[GGA-PBEsol] LAO (P3m1): heat of formation = -2.86 eV/atom [lab value: La2Al2O6 (R-3c): formation enthalpy = -3588 kJ/mol (298 K)]
[r²SCAN] Ca3N8Nb3Ti (R-3m): Im ε_inter at ħω = 3 eV = 9.5, Im ε_inter at ħω = 5 eV = 5.5
[r²SCAN+U and HSE06] double perovskite CoMnO6Y2: highest longitudinal-optic (LO) polar mode frequency = 686 1/cm
[HSEsol] GeInO10TiTl3 (P21/m): heat of formation = -1.53 eV/atom